Simulation summary

Crystal, Space group, Functional, Remark, Δn (ne − no)
mercury tin fluoride (HgSnF6), R-3, PBEsol, doubtful: two programs disagree under PBEsol, 0.035